r2SCAN, against HSE06's band edges run on CaAl2O4 (P21/c), Mg on Al's site finished: peak of the defect's emission = 2.83 eV, defect's classical barrier to capture = 1.42 eV
r2SCAN, against HSE06's band edges run on chalcopyrite AgInS₂, vanadium on the silver site finished: peak of the defect's emission = 0.49 eV, defect's classical barrier to capture = 0.19 eV